Computed values

Q: What does optB88-vdW give for Rb2InBiI6 (space group R-3) (remark: doubtful: it includes the strain energy of another functional's geometry)?
A: The heat of formation is -1.21 eV per atom.

Task: estimate the DFT-r2SCAN result for CdHg3Zn2Se6 (space group P1).
Answer: heat of formation -0.53 eV per atom

Task: estimate the DFT-r2SCAN result for tetragonal Y2TiN2 (space group P4/nmm).
Answer: heat of formation -1.55 eV per atom

Q: What does DFT-r2SCAN give for trigonal Sc2MnZn6 (space group P-3m1)?
A: The heat of formation is -0.26 eV per atom.

Task: estimate the DFT-r2SCAN result for monoclinic ScBO3 (space group C2/c).
Answer: heat of formation -3.25 eV per atom

Q: What does DFT-r2SCAN give for La3Zn3In2 (space group Cmcm)?
A: The heat of formation is -0.49 eV per atom.

Q: What does r2SCAN+rVV10 give for rhombohedral Co2NiIn2 (space group R3m) (remark: doubtful: it includes the strain energy of another functional's geometry)?
A: The heat of formation is 0.15 eV per atom.

Task: estimate the DFT-HSE06 result for trigonal HfZr3Ti3In (space group P3m1) (superlattice, 2/2 stacking) (remark: doubtful: it includes the strain energy of another functional's geometry).
Answer: heat of formation -0.01 eV per atom

As measured, Na2WO4 (Fd-3m) has a formation enthalpy of -1546.8 kJ/mol, or -2.2903 eV/atom (cubic, 298 K).
Q: What does vdW-DF2 give for cubic Na2WO4 (space group Fd-3m)?
A: The heat of formation is -2.52 eV per atom.

Task: estimate the DFT-r2SCAN result for rhombohedral Fe6IrSi (space group R-3m).
Answer: heat of formation -0.15 eV per atom

Q: What does r2SCAN+U give for NaLi2PuCl6 (space group R3)?
A: The heat of formation is -2.20 eV per atom.

Task: estimate the rMS-RPBEl result for orthorhombic Hf2NbCN2 (space group Imm2) (remark: doubtful: it includes the strain energy of another functional's geometry).
Answer: heat of formation -1.25 eV per atom